With r2SCAN+rVV10, we obtain for C8H6N2 (P212121) an electron density of states mass of 14 m_e, an effective density of conduction states at 300 K of 1.3e+21 per cm³, a distance to the next conduction band of 0.00 eV, a hole mass of 3.9 m_e, a hole density of states mass of 4.2 m_e and an effective density of valence states at 300 K of 2.1e+20 per cm³. With r2SCAN+rVV10, we obtain for LaBr2F (#160) an electron density of states mass of 16 m_e, an effective density of conduction states at 300 K of 1.7e+21 per cm³, a distance to the next conduction band of 0.04 eV, a hole mass of 1.1 m_e, a hole density of states mass of 1.5 m_e and an effective density of valence states at 300 K of 4.7e+19 per cm³. Calculations on Sr4GeSe5 (#79) with r2SCAN+rVV10 yield an electron density of states mass of 0.96 m_e, an effective density of conduction states at 300 K of 2.4e+19 per cm³, a distance to the next conduction band of 0.43 eV, a hole mass of 1.8 m_e, a hole density of states mass of 4.7 m_e and an effective density of valence states at 300 K of 2.6e+20 per cm³. With r2SCAN+U, we obtain for ZnNiGe2O6 (#14) an electron density of states mass of 0.33 m_e, an effective density of conduction states at 300 K of 4.7e+18 per cm³, a distance to the next conduction band of its spin of 1.60 eV, a hole mass of 4.0 m_e, a hole density of states mass of 5.8 m_e and an effective density of valence states at 300 K of 3.5e+20 per cm³. With r2SCAN+U+rVV10, we obtain for RbBiMnI6 (#149) an electron density of states mass of 1.9 m_e, an effective density of conduction states at 300 K of 6.5e+19 per cm³, a distance to the next conduction band of its spin of 0.01 eV, a hole mass of 10 m_e, a hole density of states mass of 11 m_e and an effective density of valence states at 300 K of 9.4e+20 per cm³. With DFT (r2SCAN), we obtain for Ba3Sr4Sn4 (#71) an electron density of states mass of 1.1 m_e, an effective density of conduction states at 300 K of 2.7e+19 per cm³, a distance to the next conduction band of 0.59 eV, a hole mass of 1.3 m_e, a hole density of states mass of 1.4 m_e and an effective density of valence states at 300 K of 4.3e+19 per cm³. With r2SCAN+rVV10, we obtain for HgIn4I2Cl2 (#12) an electron density of states mass of 1.3 m_e, an effective density of conduction states at 300 K of 3.6e+19 per cm³, a distance to the next conduction band of 0.30 eV, a hole mass of 0.22 m_e, a hole density of states mass of 0.52 m_e and an effective density of valence states at 300 K of 9.4e+18 per cm³. Calculations on Li2TlPdBr6 (P-1) with r2SCAN+rVV10 yield an electron density of states mass of 1.9 m_e, an effective density of conduction states at 300 K of 6.5e+19 per cm³, a distance to the next conduction band of its spin of 0.16 eV, a hole mass of 2.0 m_e, a hole density of states mass of 2.4 m_e and an effective density of valence states at 300 K of 9.6e+19 per cm³. With r2SCAN+rVV10, we obtain for RbLiSeCl6 (#149) an electron density of states mass of 6.4 m_e, an effective density of conduction states at 300 K of 4.1e+20 per cm³, a distance to the next conduction band of 0.10 eV, a hole mass of 21 m_e, a hole density of states mass of 26 m_e and an effective density of valence states at 300 K of 3.3e+21 per cm³. With r2SCAN+U+rVV10, we obtain for RbNaMnCl4 (P21/m) an electron density of states mass of 0.52 m_e, an effective density of conduction states at 300 K of 9.4e+18 per cm³, a distance to the next conduction band of its spin of 0.27 eV, a hole mass of 2.3 m_e, a hole density of states mass of 7.7 m_e and an effective density of valence states at 300 K of 5.3e+20 per cm³. Calculations on K3Nd(C2O4)3·3H2O (#2) with r2SCAN+rVV10 yield an electron density of states mass of 13 m_e, an effective density of conduction states at 300 K of 1.1e+21 per cm³, a distance to the next conduction band of 0.30 eV, a hole mass of 29 m_e, a hole density of states mass of 11 m_e and an effective density of valence states at 300 K of 9e+20 per cm³. With DFT (r2SCAN), we obtain for K2SnCl4·H2O (Pnma) an electron density of states mass of 2.8 m_e, an effective density of conduction states at 300 K of 1.2e+20 per cm³, a distance to the next conduction band of 0.00 eV, a hole mass of 4.9 m_e, a hole density of states mass of 10 m_e and an effective density of valence states at 300 K of 8.1e+20 per cm³. Calculations on Cs5CrCl8 (#65) with r2SCAN+U+rVV10 yield an electron density of states mass of 12 m_e, an effective density of conduction states at 300 K of 1.1e+21 per cm³, a distance to the next conduction band of its spin of 0.08 eV, a distance to the conduction bottom of the other spin of 1.43 eV, a hole mass of 7.4 m_e and a hole density of states mass of 9.1 m_e. With DFT (r2SCAN), we obtain for LaAgGe2S6 (#15) an electron density of states mass of 1.6 m_e, an effective density of conduction states at 300 K of 5.1e+19 per cm³, a distance to the next conduction band of 0.24 eV, a hole mass of 1.8 m_e, a hole density of states mass of 2.8 m_e and an effective density of valence states at 300 K of 1.1e+20 per cm³. With r2SCAN+rVV10, we obtain for ordered Cs0.5K1.5Se (#26) an electron density of states mass of 0.30 m_e, an effective density of conduction states at 300 K of 4.1e+18 per cm³, a distance to the next conduction band of 0.99 eV, a hole mass of 3.9 m_e, a hole density of states mass of 4.8 m_e and an effective density of valence states at 300 K of 2.6e+20 per cm³. With r2SCAN+U+rVV10, we obtain for Cs2MoBrCl5 (#107) an electron density of states mass of 3.7 m_e, an effective density of conduction states at 300 K of 1.8e+20 per cm³, a distance to the next conduction band of its spin of 1.13 eV, a hole mass of 5.2 m_e, a hole density of states mass of 7.0 m_e and an effective density of valence states at 300 K of 4.7e+20 per cm³. With DFT (r2SCAN), we obtain for NaScSeS (R3m) an electron density of states mass of 2.0 m_e, an effective density of conduction states at 300 K of 7.2e+19 per cm³, a distance to the next conduction band of 1.47 eV, a hole mass of 0.68 m_e, a hole density of states mass of 1.6 m_e and an effective density of valence states at 300 K of 4.9e+19 per cm³. With DFT (r2SCAN), we obtain for RbNa3Li12Si4O16 (I4/m) an electron density of states mass of 0.55 m_e, an effective density of conduction states at 300 K of 1e+19 per cm³, a distance to the next conduction band of 1.44 eV, a hole mass of 3.9 m_e, a hole density of states mass of 5.2 m_e and an effective density of valence states at 300 K of 3e+20 per cm³. Calculations on Na3Al(SO4)3 (#148) with DFT (r2SCAN) yield an electron density of states mass of 0.53 m_e, an effective density of conduction states at 300 K of 9.8e+18 per cm³, a distance to the next conduction band of 2.08 eV, a hole mass of 13 m_e, a hole density of states mass of 16 m_e and an effective density of valence states at 300 K of 1.5e+21 per cm³. With DFT (r2SCAN), we obtain for CeHf3O8 (P-1) an electron density of states mass of 39 m_e, an effective density of conduction states at 300 K of 6.2e+21 per cm³, a distance to the next conduction band of 0.00 eV, a hole mass of 3.9 m_e, a hole density of states mass of 6.8 m_e and an effective density of valence states at 300 K of 4.5e+20 per cm³. Calculations on Na2ReF7 (#15) with DFT (r2SCAN) yield an electron density of states mass of 30 m_e, an effective density of conduction states at 300 K of 4.2e+21 per cm³, a distance to the next conduction band of its spin of 0.02 eV, a hole mass of 37 m_e, a hole density of states mass of 23 m_e and an effective density of valence states at 300 K of 2.7e+21 per cm³. Calculations on Nd3SbO7 (#63) with DFT (r2SCAN) yield an electron density of states mass of 0.55 m_e, an effective density of conduction states at 300 K of 1e+19 per cm³, a distance to the next conduction band of 1.11 eV, a hole mass of 1.9 m_e, a hole density of states mass of 2.3 m_e and an effective density of valence states at 300 K of 9e+19 per cm³. Calculations on magnesium wolframate (#141) with DFT (r2SCAN) yield an electron density of states mass of 1.8 m_e, an effective density of conduction states at 300 K of 6e+19 per cm³, a distance to the next conduction band of 0.29 eV, a hole mass of 4.3 m_e, a hole density of states mass of 4.8 m_e and an effective density of valence states at 300 K of 2.6e+20 per cm³. With r2SCAN+U, we obtain for NdFe3(BO3)4 (R32) an electron density of states mass of 21 m_e, an effective density of conduction states at 300 K of 2.4e+21 per cm³, a distance to the next conduction band of its spin of 0.00 eV, a hole mass of 3.3 m_e, a hole density of states mass of 3.3 m_e and an effective density of valence states at 300 K of 1.5e+20 per cm³.